Cr1 H8 N2 O4 (space group C2/m, no. 12) by r2SCAN+rVV10 => formation enthalpy -0.97 eV/atom; vs measured: formation enthalpy -276.9 kcal/mol (298 K)
Cd1 Pb4 Se3 Te2 (space group Cm, no. 8) by HSE06 => average volume per atom 30.9 Å³ per atom
Y2CoPtC (space group P4/mmm) by optB86b-vdW => electronic density of states near the Fermi level (within about 0.4 eV) 0.495 states/eV per atom
Ba2 Br1 Pb2 Sb1 Se2 (space group I4/mmm, no. 139) by HSE06 => calculated band-gap energy 0.80 eV